Computed values

According to DFT (r2SCAN), triclinic La7Sc8ThO24(0 1 0) surface in #2 has a surface energy of 1.2 J/m².

According to DFT (PBEsol), tetragonal La4SnBi2(2 1 1) surface in #122 has a surface energy of 0.9 J/m².

At the DFT (r2SCAN) level, 2H delafossite silver aluminate(10-10) surface shows a surface energy of 1.0 J/m².

At the r2SCAN+U+rVV10 level, double perovskite strontium nickel tungstate(0 0 1) surface in #87 shows a surface energy of 1.5 J/m².